Computed values

[r²SCAN+rVV10] PdBr2 (C2/c): second-order elastic constant C11 = 30.7 GPa, second-order elastic constant C12 = 6.4 GPa, second-order elastic constant C13 = 10.5 GPa, second-order elastic constant C22 = 22.9 GPa, second-order elastic constant C23 = 11.9 GPa, second-order elastic constant C33 = 43.7 GPa
[r²SCAN] FeRh6Al (C2/m): net magnetization = 0.0 μB/atom
[r²SCAN] CsCuCdF6 (Imma): energy above the convex hull = 0.0 meV per atom, cohesive energy E_c = 3.53 eV/atom, crystallographic density D_x = 4.77 g/cm3
[r²SCAN] PdSiSb (P21/c): ⟨V_Bader⟩(Pd) = 18.9 Å³, ⟨V_Bader⟩(Si) = 15.8 Å³, ⟨V_Bader⟩(Sb) = 24.0 Å³